First-principles data

1. Cr2CeNa3Se6 in C2/m, monoclinic: r2SCAN cell volume per atom 23.1 Å³ per atom
2. Sc7Pd2Se2 in Imm2, (010) surface, ending in Sc over Sc and Sc: r2SCAN vacuum work function 3.48 eV
3. half-Heusler FeTaSb: r2SCAN (remark: signs depend on the cell's orientation) electronic contribution to the Pockels coefficient r41 -0.84 pm/V
4. Pd4AgAu4 in I4/mmm: r2SCAN unscreened intraband plasma energy 5.93 eV, minimum Drude plasma frequency over polarization directions 5.86 eV, lowest plasmon energy 23.08 eV, −ε1/ε2 at 633 nm 0.47, solar-weighted absorptance of an optically thick sample 35 %, luminous transmittance T_lum for a 10 nm thin film 28 %
5. GaBiCaB2O7 in Cmm2, orthorhombic, conduction electrons: r2SCAN + SOC thermoelectric power (TEP) at 900 K with doping of 1e+18 per cubic centimetre -737 μV K⁻¹, thermoelectric power (TEP) at 900 K with doping of 1e+19 per cubic centimetre -538 μV K⁻¹, thermoelectric power (TEP) at 900 K with doping of 1e+20 per cubic centimetre -340 μV K⁻¹, thermoelectric power (TEP) at 900 K with doping of 1e+21 per cubic centimetre -145 μV K⁻¹
6. AgInS2 in R-3m, holes: HSE06 + SOC maximum PF/τ at 300 K 63 ×10¹⁰ W/(m K² s), maximum PF/τ at 600 K 140 ×10¹⁰ W/(m K² s), maximum PF/τ at 900 K 220 ×10¹⁰ W/(m K² s)
7. AlMn2Zn2BiTe4 in R3m, rhombohedral: r2SCAN+rVV10 cell volume per atom 30.0 Å³ per atom
8. Al2Ca4N in I41/amd, tetragonal: r2SCAN reflectivity (450 nm) 51 %, reflectivity (550 nm) 44 %, reflectivity (633 nm) 45 %, reflectivity (650 nm) 47 %